Computed values

According to r²SCAN+rVV10, Fm-3m Pt(110) on Pm-3m RbHgF3(110), fit 2 (remark: this method failed a lab check: work of separation) has a work per unit area to separate the interface into two free surfaces of 1.34 J/m^2.
According to r²SCAN+rVV10, I4/m Nb5Te4(110) on I-42d AgGaTe2(110) (remark: this method failed a lab check: work of separation) has a work per unit area to separate the interface into two free surfaces of 0.62 J/m^2.
According to r²SCAN+rVV10, R-3m LaCuO2(01-12) on I-42m Cu2CdSiTe4(001) has a work per unit area to separate the interface into two free surfaces of 0.689 J/m^2, a d_min (film–substrate) of 1.96 Å and an interface dipole Δ of -0.929 eV.
At the r²SCAN+rVV10 level, Ni(111)/Bi2O3(010) (remark: the interface didn't stay intact; this method failed a lab check: a work of adhesion's change between two substrates) shows a reversible work per unit area to separate the interface into two free surfaces of 1.13 J/m^2, a work of adhesion W_ad (at most 2γ_metal) of 1.13 J/m^2 and a wetting angle θ of 123 °.
According to r²SCAN+rVV10, P4/nmm PaAs2(001) on C2/m Al2O3(100) (remark: this method failed a lab check: work of separation) has a work per unit area to separate the interface into two free surfaces of 0.37 J/m^2.
According to r²SCAN+rVV10, Fm-3m PtIn2(110) on Pnnm CuSe2(010) has a work per unit area to separate the interface into two free surfaces of 1.20 J/m^2, a d_min (film–substrate) of 2.43 Å and a work function difference (PtIn2 minus CuSe2) of -0.718 eV.
At the r²SCAN+rVV10 level, Fm-3m RbF(100) on Fm-3m NaCl(100), fit 2 shows a work per unit area to separate the interface into two free surfaces of 0.203 J/m^2, a d_min (film–substrate) of 2.24 Å and an interface dipole Δ of -0.966 eV.
At the r²SCAN+rVV10 level, I4/mmm NbPd3(112) on Pm-3m YPt3(111) shows a work per unit area to separate the interface into two free surfaces of 4.24 J/m^2, a d_min (film–substrate) of 2.68 Å and a work function difference (NbPd3 minus YPt3) of 0.451 eV.
According to r²SCAN+rVV10, Fm-3m Ag(100) on Fm-3m CaTe(100) (remark: this method failed a lab check: work of separation) has a work per unit area to separate the interface into two free surfaces of 0.828 J/m^2.
At the r²SCAN+rVV10 level, F-43m BeTe(110) on F-43m SiGe(110) shows a work per unit area to separate the interface into two free surfaces of 1.80 J/m^2, a d_min (film–substrate) of 2.23 Å and an interface dipole Δ of -0.591 eV.
At the r²SCAN+rVV10 level, I4/mcm W2B(001) on Pm-3m LaMg(100) shows a work per unit area to separate the interface into two free surfaces of 3.12 J/m^2, a d_min (film–substrate) of 3.00 Å and a work function difference (W2B minus LaMg) of 2.61 eV.
According to r²SCAN+rVV10, Fm-3m Cu(100) on P63mc CdSe(10-10), fit 4 (remark: this method failed a lab check: work of separation) has a work per unit area to separate the interface into two free surfaces of 1.22 J/m^2.
At the r²SCAN+rVV10 level, K(110)/tetragonal zirconia-type ZrO2(101) (remark: this method failed a lab check: a work of adhesion's change between two substrates) shows a reversible work per unit area to separate the interface into two free surfaces of 0.38 J/m^2, a work of adhesion W_ad (at most 2γ_metal) of 0.26 J/m^2 and a wetting angle θ of 0 °.
According to r²SCAN+rVV10, Pb(111) on ZnF2(110) (rutile structure) (remark: this method failed a lab check: a work of adhesion's change between two substrates) has a reversible work per unit area to separate the interface into two free surfaces of 0.42 J/m^2, a work of adhesion W_ad (at most 2γ_metal) of 0.42 J/m^2 and a wetting angle θ of 95 °.
According to r²SCAN+rVV10, Tl(0001)/polar orthorhombic hafnia-type HfO2(110) (remark: this method failed a lab check: a work of adhesion's change between two substrates) has a reversible work per unit area to separate the interface into two free surfaces of 0.80 J/m^2, a work of adhesion W_ad (at most 2γ_metal) of 0.80 J/m^2 and a wetting angle θ of 45 °.
At the r²SCAN+rVV10 level, Pm-3n Mo3Si(111) on P-3m1 SrZn2P2(0001) (remark: this method failed a lab check: work of separation) shows a work per unit area to separate the interface into two free surfaces of 3.12 J/m^2.